## Hf₂ZrTiN in P4/mmm, no. 123
r²SCAN results
EFG Vzz (N): -1.08 ×10²¹ V/m²
η of the EFG at N: 0.00
N NQCC (absolute value): 0.534 MHz
highest nuclear quadrupole resonance frequency of nitrogen: 0.401 MHz

## Tl2EuCl8 in P2/c
r²SCAN+rVV10 results
EFG Vzz (Tl): 24.5 ×10²¹ V/m²
η of the EFG at Tl: 0.41
EFG Vzz (Eu): -4.23 ×10²¹ V/m²
η of the EFG at Eu: 0.64
Eu NQCC (absolute value): 92.3 MHz
highest nuclear quadrupole resonance frequency of europium: 25.9 MHz

## Ba3Sr2Sb3 in P63/mcm
r²SCAN+rVV10 results
EFG Vzz (Ba): -8.20 ×10²¹ V/m²
η of the EFG at Ba: 0.41
Ba NQCC (absolute value): 46.8 MHz
highest nuclear quadrupole resonance frequency of barium: 24.1 MHz
EFG Vzz (Sr): 1.07 ×10²¹ V/m²
η of the EFG at Sr: 0.00

## LaMgCu₂ in R3̄m, no. 166
r²SCAN results
EFG Vzz (La): -2.30 ×10²¹ V/m²
η of the EFG at La: 0.00
La NQCC (absolute value): 11.5 MHz
highest nuclear quadrupole resonance frequency of lanthanum: 2.46 MHz
EFG Vzz (Mg): 2.69 ×10²¹ V/m²
η of the EFG at Mg: 0.00

## Tl₂InSbBr₆ in R3, no. 146
r²SCAN+rVV10 results
EFG Vzz (In): 0.64 ×10²¹ V/m²
η of the EFG at In: 0.00
In NQCC (absolute value): 12.0 MHz
highest nuclear quadrupole resonance frequency of indium: 1.99 MHz
EFG Vzz (Sb): -5.90 ×10²¹ V/m²
η of the EFG at Sb: 0.00

## K2BaAcF8 in I-4m2
r²SCAN results
EFG Vzz (F): 1.83 ×10²¹ V/m²
η of the EFG at F: 0.63

## Ba₆Zn₅In in Cmmm, no. 65
r²SCAN results
EFG Vzz (In): -2.90 ×10²¹ V/m²
η of the EFG at In: 0.40
In NQCC (absolute value): 54.1 MHz
highest nuclear quadrupole resonance frequency of indium: 8.90 MHz

## Na₃Cd₂SbS₆ in C2/m, no. 12
r²SCAN results
EFG Vzz (Cd): 1.71 ×10²¹ V/m²
η of the EFG at Cd: 0.39
EFG Vzz (Sb): -1.70 ×10²¹ V/m²
η of the EFG at Sb: 0.61
Sb NQCC (absolute value): 22.3 MHz
highest nuclear quadrupole resonance frequency of antimony: 6.30 MHz

## Y166 in P6/mmm, no. 191
r²SCAN results
EFG Vzz (Y): -1.85 ×10²¹ V/m²
η of the EFG at Y: 0.00
EFG Vzz (Mn): -2.57 ×10²¹ V/m²
η of the EFG at Mn: 0.08
Mn NQCC (absolute value): 20.5 MHz
highest nuclear quadrupole resonance frequency of manganese: 6.15 MHz

## KTlMnCl₄ in P2₁/m, no. 11
r²SCAN+U+rVV10 results
EFG Vzz (K): -1.02 ×10²¹ V/m²
η of the EFG at K: 0.76
K NQCC (absolute value): 1.48 MHz
highest nuclear quadrupole resonance frequency of potassium: 0.811 MHz
EFG Vzz (Tl): -3.83 ×10²¹ V/m²
η of the EFG at Tl: 0.79

## Y₂Mg₃Ag₄ in P3̄m1, no. 164
r²SCAN results
EFG Vzz (Y): 1.11 ×10²¹ V/m²
η of the EFG at Y: 0.00

## TiVAl₆ in P4/mmm, no. 123
r²SCAN results
EFG Vzz (Ti): -2.01 ×10²¹ V/m²
η of the EFG at Ti: 0.00
Ti NQCC (absolute value): 12.0 MHz
highest nuclear quadrupole resonance frequency of titanium: 2.57 MHz
EFG Vzz (V): -4.31 ×10²¹ V/m²
η of the EFG at V: 0.00

## Mg2Pd4Pt2B in I4/mmm
r²SCAN results
EFG Vzz (Mg): 0.30 ×10²¹ V/m²
η of the EFG at Mg: 0.00
Mg NQCC (absolute value): 1.46 MHz
highest nuclear quadrupole resonance frequency of magnesium: 0.439 MHz
η of the EFG at Pd: 0.36

## Tl₈TeI₃Cl₃ in R3̄m, no. 166
r²SCAN+rVV10 results
EFG Vzz (Te): -2.53 ×10²¹ V/m²
η of the EFG at Te: 0.00
EFG Vzz (I): 7.62 ×10²¹ V/m²
η of the EFG at I: 0.35
I NQCC (absolute value): 127 MHz
highest nuclear quadrupole resonance frequency of iodine: 37.1 MHz

## LaHfSn₃ in P6₃/mmc, no. 194
r²SCAN results
EFG Vzz (La): -0.63 ×10²¹ V/m²
η of the EFG at La: 0.00
La NQCC (absolute value): 3.13 MHz
highest nuclear quadrupole resonance frequency of lanthanum: 0.670 MHz
EFG Vzz (Hf): -19.2 ×10²¹ V/m²
η of the EFG at Hf: 0.00

## GdIn₃ in Pm3̄m, no. 221
r²SCAN results
EFG Vzz (Gd): -0.17 ×10²¹ V/m²
η of the EFG at Gd: 0.00
Gd NQCC (absolute value): 5.18 MHz
highest nuclear quadrupole resonance frequency of gadolinium: 2.59 MHz
EFG Vzz (In): 11.9 ×10²¹ V/m²
η of the EFG at In: 0.03

## Ca₃AgGa₂ in Cmmm, no. 65
r²SCAN results
EFG Vzz (Ga): -0.71 ×10²¹ V/m²
η of the EFG at Ga: 0.28
Ga NQCC (absolute value): 2.93 MHz
highest nuclear quadrupole resonance frequency of gallium: 1.48 MHz

## CaCuP₂O₇ in P1̄, no. 2
r²SCAN+U results
EFG Vzz (Ca): 2.87 ×10²¹ V/m²
η of the EFG at Ca: 0.44
Ca NQCC (absolute value): 2.83 MHz
highest nuclear quadrupole resonance frequency of calcium: 0.594 MHz
EFG Vzz (Cu): -21.3 ×10²¹ V/m²
η of the EFG at Cu: 0.23

## TiPd₄Zn₂Sn in P4/mmm, no. 123
r²SCAN results
EFG Vzz (Ti): 0.55 ×10²¹ V/m²
η of the EFG at Ti: 0.00
Ti NQCC (absolute value): 3.28 MHz
highest nuclear quadrupole resonance frequency of titanium: 0.703 MHz
EFG Vzz (Pd): 2.85 ×10²¹ V/m²
η of the EFG at Pd: 0.17

## K₂CaUTe₄ in P2/m, no. 10
r²SCAN+rVV10 results
EFG Vzz (Ca): 0.29 ×10²¹ V/m²
η of the EFG at Ca: 0.37
Ca NQCC (absolute value): 0.290 MHz
highest nuclear quadrupole resonance frequency of calcium: 0.061 MHz

## CoGaTeO₆ in P4₂nm, no. 102
r²SCAN+U results
EFG Vzz (Co): -1.47 ×10²¹ V/m²
η of the EFG at Co: 0.24
Co NQCC (absolute value): 14.9 MHz
highest nuclear quadrupole resonance frequency of cobalt: 3.18 MHz
EFG Vzz (Ga): -2.21 ×10²¹ V/m²
η of the EFG at Ga: 0.50

## CsAgPuSe₃ in Cmcm, no. 63
r²SCAN+rVV10 results
EFG Vzz (Cs): 5.81 ×10²¹ V/m²
η of the EFG at Cs: 0.14
Cs NQCC (absolute value): 0.482 MHz
highest nuclear quadrupole resonance frequency of cesium: 0.103 MHz
EFG Vzz (Ag): -3.25 ×10²¹ V/m²
η of the EFG at Ag: 0.26

## LuAlSi in Cmcm
r²SCAN results
EFG Vzz (Lu): -1.52 ×10²¹ V/m²
η of the EFG at Lu: 0.62
Lu NQCC (absolute value): 129 MHz
highest nuclear quadrupole resonance frequency of lutetium: 26.5 MHz
EFG Vzz (Al): -1.65 ×10²¹ V/m²
η of the EFG at Al: 0.37

## Ag₈AlSn₂ in P1̄, no. 2
r²SCAN results
EFG Vzz (Al): 0.99 ×10²¹ V/m²
η of the EFG at Al: 0.90
Al NQCC (absolute value): 3.52 MHz
highest nuclear quadrupole resonance frequency of aluminum: 0.946 MHz